DFT results

crystal; symmetry; case; method; paramagnet's resistivity at 600 K by DMFT [μΩ cm]
MnFeGe2; P2_1; j: 0.5, double counting: fixed, bands: r2scan, kelvin: 600; r²SCAN+DMFT at 600 K with J = 0.5 eV and a fixed double counting, paramagnetic, with an assumed rate for phonons; 243